| Formula | Symmetry | Theory | Result |
|---|---|---|---|
| Ga3P4Sb | I-42m, No. 121 | GFN1-xTB (tight binding) | unit-cell volume (16 atoms) 381.4 Å³; volume per atom 23.84 Å³ |
| PbSe2Zn | R-3m, No. 166 | PET-MAD-S 1.6 (machine-learned potential) | unit cell volume (hexagonal axes) 284.0 Å³; number of atoms in the cell 12 |
| Ag3Pd2 | P-3m1, No. 164 | DFT-PBE | unit cell volume (5 atoms) 94.75 Å³ |
| Br4CaGe | C2/m, No. 12 | DFT (LDA) | unit cell volume 342.6 Å³; number of formula units Z 2; volume per atom 28.55 Å³ |
| Ba3O9Sc2Zr | P-3m1, No. 164 | DFT-PBEsol | unit cell volume 216.6 Å³; number of formula units Z 1 |
| Ir5NiPd2Si8 | Cm, No. 8 | DFT-PBEsol | cell volume V 446.4 Å³; number of atoms in the cell 32 |
| Al6Hf2Zr | P6/mmm, No. 191 | MS0 | unit cell volume 158.3 Å³; number of atoms in the cell 9 |
| FLuS | P4/nmm, No. 129 | DFT-HSE06 | unit cell volume (Z = 2) 92.72 Å³ |